{"compound": "Cu3 Pt2 Y1", "space_group": "Imm2, orthorhombic", "method": "r2SCAN meta-GGA", "energy of formation [eV per atom]": -0.59}
{"compound": "InHOSe", "space_group": "P21/m", "method": "DFT-LDA", "remark": "doubtful: it includes the strain energy of another functional's geometry", "energy of formation [eV per atom]": -1.09}